We ran GGA-PBEsol on Ti$_{4}$Mo (C2/m) and found that its volume of the conventional unit cell is 161.6 Å³, its number of atoms in the cell is 10 and its volume per atom is 16.16 Å³. When carbon dioxide (Fm$\bar{3}$m) is calculated with BEEF-vdW, the conventional cell volume (12 atoms) is 93.73 Å³.